DFT results

Calculations on KTbS$_{2}$(10-14) with an YNi$_{2}$(110) overlayer with r2SCAN+rVV10 yield a minimum interfacial distance of 2.15 Å and an interfacial dipole shift of 1.44 eV.